crystal; space group; functional; cell volume V [Å³]; number of formula units Z
Ga₂PAs; Pm; PBEsol; 255.9; 3
PtIrFe₂; I4/mmm; r²SCAN; 108.8; 2